Simulation summary

Formula, Space group, Case, Theory, Remark, Result
KTlAgI3, P21/m, -, r2SCAN+rVV10, -, "electrons per atom (filled shells, K 3p) 6.0; band centre from the valence band top (filled shells, K 3p) -12.69 eV; electrons per atom (filled shells, Tl 6s) 2.0; band centre from the valence band top (filled shells, Tl 6s) -3.79 eV; electrons per atom (filled shells, Tl 6p) 0.9; electrons per atom (filled shells, Ag 4d) 9.9"
"Te in place of Si at the interface of SiO2 on Si(001), abrupt model", -, 1.69×10¹⁴ per cm², HSE06 hybrid DFT, another sort of site lies lower; energies inside the oxide are probably several eV too high; a lone dopant may differ; an idealized interface; this method failed its lab check, "energy relative to the main interface site (in place of Si, in the interior of Si) 0.22 eV; energy relative to the main interface site (in place of Si, in the third atomic layer of Si) 0.00 eV; energy relative to the main interface site (in place of Si, in the second atomic layer of Si) -0.02 eV; energy relative to the main interface site (in place of O, in the interface) -0.60 eV; energy relative to the main interface site (in place of Si, in the interior of SiO2) 5.27 eV"
Au1 Bi2 Ni1, P-3m1, -, DFT-LDA, -, volume 21 Å³ per atom
Ge2 La2 Sn1, P4/mbm, -, HSE06 hybrid DFT, -, density of states within about 0.4 eV of the Fermi level 0.355 states/eV per atom
La1 Mg5 Sr4, P4/mmm, "(110) face, film thickness 5.7 Å", r2SCAN meta-GGA, -, calculated band gap 0.0 eV
MgGeP2(001)/BaSiO3(001) stack, -, -, r2SCAN+rVV10, -, shortest distance across 1.95 Å
Ba2 Cl7 Gd1, P21/c, -, r2SCAN+rVV10, -, bulk over shear modulus 2.26; longitudinal sound speed 3.75 km/s; transverse sound speed 1.98 km/s; mean sound speed 2.22 km/s; Debye temperature 218 K; minimum lattice thermal conductivity 0.47 W/(m K)
S3 Sb4, R-3m, "(0001) biaxial strain, ε = -1%", rev-vdW-DF2, -, volume 26 Å³ per atom